crystal	space group	case	functional	remark	result
Fe2PtPdNi4	Pmm2	-	optB88-vdW+SOC	-	magnetic moment per atom 1.1 Bohr magnetons per atom
CuCl (110)/Ga2AsP (100) [zincblende (110)] interface	-	-	r²SCAN+rVV10	this method missed its lab check	valence band offset Ev(CuCl) − Ev(Ga2AsP) 0.38 eV; conduction band offset Ec(CuCl) − Ec(Ga2AsP) -0.12 eV
a-Ge31As19Te50	-	-	HSE06	a learned potential made the glass	calculated energy gap excluding band tails 1.38 eV
SrLaAgSe3	Pnma	-	r²SCAN+rVV10	-	gravimetric heat capacity at constant volume (298 K) 0.254 kJ/(kg K)
Rh2IrPt	Pmmm	-	r2SCAN	-	Rh 4d partial density of states at the Fermi level per eV per Rh atom 1.19; Ir 5d partial density of states at the Fermi level per eV per Ir atom 1.08; Pt 5d partial density of states at the Fermi level per eV per Pt atom 0.82
Ba2AuAl4Ge3	P-4m2	-	r2SCAN	-	avg. Bader vol. (Ba) 25.9 Å3; avg. Bader vol. (Au) 31.7 Å3; avg. Bader vol. (Al) 12.4 Å3; avg. Bader vol. (Ge) 31.6 Å3
zinc-blende ZnSe	#216	Ru interstitial migration, charge state 0, unpaired electrons: 2	r2SCAN	-	3D migration barrier 0.83 eV
Ag6Mo10O33	P-1	interstitial H	r²SCAN with HSE06 band edges	further charges may be stable	E(+/0) - E_VBM 2.03 eV; E_CBM - E(+/0) 1.09 eV